Task: estimate the GGA-PBEsol result for AgNbO4Zn (I-4, No. 82).
Answer: cell volume V 225.3 Å³ and number of formula units Z 2

Q: What does HISS give for BiOsSe (P2_1/c, No. 14)?
A: The volume of the unit cell is 248.7 Å³ and the number of atoms in the cell is 12.

Task: estimate the r²SCAN result for TlInTeS4 (I-4).
Answer: volume of the unit cell 383.0 Å³, number of atoms in the cell 14 and volume per atom 27.35 Å³

Q: What does GGA-PBEsol give for ZrSnO4 (I-4m2)?
A: The unit cell volume is 169.3 Å³ and the number of atoms in the cell is 12.

Q: What does GGA-PBEsol give for Al5Mn3 (P4/mmm, No. 123)?
A: The volume of the unit cell is 103.2 Å³ and the number of atoms in the cell is 8.

Q: What does r2SCAN+rVV10 give for LiMnRbTe2 (I-4m2, No. 119)?
A: The unit cell volume (Z = 2) is 300.8 Å³.

Q: What does EAM (force field) give for Ag3Al4Ti7 (P4mm, No. 99)?
A: The unit cell volume (Z = 1) is 245.5 Å³.

Task: estimate the GGA-PBEsol result for ordered Ga2.5Al2.5C3As (P3m1, No. 156).
Answer: unit cell volume 250.4 Å³ and number of atoms in the cell 18

Q: What does r²SCAN give for Co2Si7U3 (Cmmm, No. 65)?
A: The conventional cell volume is 392.9 Å³ and the number of atoms in the cell is 24.

Q: What does GGA-PBEsol give for AlHfNTi (P6_3mc, No. 186)?
A: The cell volume (Z = 2) is 113.5 Å³.

Task: estimate the r²SCAN result for MgO4Sc2 (Fd-3m, No. 227).
Answer: volume of the unit cell 668.6 Å³ and number of atoms in the cell 56

Task: estimate the PET-OMat-S (machine-learned potential) result for InIr7 (Fm-3m, No. 225).
Answer: unit cell volume (Z = 4) 482.6 Å³

Q: What does MACE-MPA-0+D3(BJ) (machine-learned potential) give for magnesium selenide (P4_2/mnm, No. 136)?
A: The volume of the conventional unit cell (8 atoms) is 216.8 Å³.

Task: estimate the SevenNet-0 (machine-learned potential) result for ordered Zn0.5Cd0.5GeP2 (I-4, No. 82).
Answer: volume of the unit cell (16 atoms) 349.1 Å³

Q: What does GGA-PBEsol give for Mn8ScTi3 (R3m, No. 160)?
A: The unit-cell volume (hexagonal axes) is 450.4 Å³ and the number of formula units Z is 3.

Q: What does GGA-PBEsol give for ordered CdSe0.2Te0.8 (R3m, No. 160)?
A: The volume of the conventional unit cell (hexagonal axes, 30 atoms) is 987.7 Å³.

Task: estimate the r2SCAN+rVV10 result for CuIn31P31At (R3m).
Answer: conventional cell volume (hexagonal axes) 4915 Å³, number of formula units Z 3 and volume per atom 25.60 Å³

Q: What does HSE give for CdPbSe4Sn2 (P2/m, No. 10)?
A: The unit cell volume (8 atoms) is 213.5 Å³.

Task: estimate the HSE result for MgCdRh8Zn4Si2 (I4/mmm).
Answer: unit cell volume 433.7 Å³ and number of formula units Z 2

Task: estimate the SevenNet-0 (machine-learned potential) result for GeLi2PbS4 (I-4, No. 82).
Answer: cell volume V (Z = 2) 391.4 Å³ and volume per atom 24.46 Å³

Q: What does r²SCAN give for Ge23Hf12Nb37 (Pm, No. 6)?
A: The cell volume V is 1276 Å³, the number of atoms in the cell is 72 and the volume per atom is 17.72 Å³.

Task: estimate the GGA-PBEsol result for La2OsCuSi4 (Amm2).
Answer: cell volume V 295.3 Å³ and number of formula units Z 2

Task: estimate the r²SCAN result for ordered Cd0.5Zn0.5Te (P3m1, No. 156).
Answer: cell volume 127.4 Å³ and number of atoms in the cell 4

Task: estimate the HSE result for CaO3Zn2 (R3m, No. 160).
Answer: volume of the unit cell (hexagonal axes) 231.3 Å³ and number of atoms in the cell 18

Task: estimate the GGA-PBEsol result for B2Ba2MnO6 (R-3m, No. 166) (remark: not the ground state).
Answer: volume of the unit cell (hexagonal axes) 414.4 Å³ and number of formula units Z 3

Task: estimate the GGA-PBEsol result for Al2CuMo (P4/mmm, No. 123).
Answer: unit cell volume 55.27 Å³ and number of atoms in the cell 4

Q: What does r²SCAN give for ordered Ga0.8Al0.2P (R3m, No. 160)?
A: The unit cell volume (hexagonal axes, 30 atoms) is 609.5 Å³.

Task: estimate the GGA-PBE result for BNbNi (Pnma, No. 62).
Answer: cell volume V (12 atoms) 133.2 Å³

Task: estimate the r2SCAN+rVV10 result for CuMn2N5P2 (Cmc2_1, No. 36).
Answer: cell volume V (40 atoms) 416.8 Å³

Q: What does r2SCAN+rVV10 give for Br2Cl2CuRb2 (Cmce, No. 64)?
A: The unit cell volume (28 atoms) is 823.5 Å³.

Q: What does r²SCAN give for SiO2 (P61)?
A: The volume of the conventional unit cell is 297.2 Å³, the number of atoms in the cell is 18 and the volume per atom is 16.51 Å³.

Task: estimate the PET-OMat-S+D3(BJ) (machine-learned potential) result for half-Heusler LuNiSb.
Answer: unit cell volume 235.9 Å³, number of formula units Z 4 and volume per atom 19.66 Å³